| compound | symmetry | system | method | remark | result |
|---|---|---|---|---|---|
| trigonal NbMo$_3$S$_2$Se$_6$ | P3m1 | - | rVV10 | - | mean density of states in a window of roughly ±0.4 eV centred on E$_F$ 0.235 states/eV per atom |
| monoclinic Tl$_3$ScU$_2$Se$_6$ | C2/m | - | r²SCAN+rVV10 | - | E_above_hull 20 meV atom⁻¹; atomization energy per atom 4.56 eV atom⁻¹; calculated density 7.78 g/cm3; ΔE$_f$ with SOC -1.220 eV atom⁻¹ |
| tetragonal Cu$_2$HgO$_4$ | I4$_1$/a | $\mathrm{V_{Hg}}$ center | DFT-HSE06 | further charges may be stable | trap level E$_t$ − E$_v$ (2+/+) 0.16 eV; trap depth E$_c$ − E$_t$ (2+/+) 1.45 eV; trap level E$_t$ − E$_v$ (+/0) 0.26 eV; trap depth E$_c$ − E$_t$ (+/0) 1.35 eV; trap level E$_t$ − E$_v$ (0/2-) 0.77 eV; trap depth E$_c$ − E$_t$ (0/2-) 0.83 eV |
| cubic Zr$_{12}$Sn$_3$MoO$_{32}$ | I$\bar{4}$3m | - | DFT-HSE06 | - | calculated electronic band gap 3.47 eV |